Computed values

compound, symmetry, case, functional, result
FeAsS, P21/c, Br on S's site, r2SCAN with HSE06 band edges, emission width at 300 K (hole capture at charge 0) 0.23 eV
Ba3MgO9Ta2, No. 164, "magnesium-on-barium antisite defect (Mg_Ba), Wyckoff site 1a, x = 0, y = 0, z = 0", r2SCAN with HSE06 band edges, emission width at 300 K (electron capture at charge +1) 0.69 eV